Simulation summary

(010)-oriented Ba2 Cl1 F7 Ni2 surface (P2_1/m, No. 11), terminated by half a plane of F over Ba2Ni2ClF, from the bulk band edges | r2SCAN+U | surface IP: 7.47 eV